DFT results

At the r2SCAN level, Mo2Ni3Pt3 [Immm] shows a net μ_spin (SOC) of 0.92 μB per formula unit.
According to r2SCANh, Na2ZnGe2S6 [Cc] has a heat of formation of -0.87 eV atom⁻¹.